Computed values

double perovskite barium zinc tungstate by DFT-r2SCAN => conventional cell volume (Z = 4) 537.2 Å³
monoclinic potassium tetraiodoaurate (space group P2₁/c) by r2SCAN+rVV10 => conventional cell volume (Z = 4) 925.2 Å³, volume per atom 38.55 Å³
TiSn3S3Se5 (space group Pm) by PBE+D3(BJ) => conventional cell volume (Z = 1) 281.6 Å³
triclinic K₄PbO₄ (space group P1̄) by DFT-r2SCAN => conventional cell volume (18 atoms) 374.8 Å³